Calculated properties

[PBEsol] HfReSi (P-62m), on the lattice of TaReSi: 300 K lattice-scattering resistivity in the basal plane = 71.31 uOhm cm, c-axis electron-phonon resistivity at room temperature = 20.00 uOhm cm, dimensionless electron–phonon coupling λel-ph = 0.187, mean free path le of conduction electrons at room temperature = 9.428 nm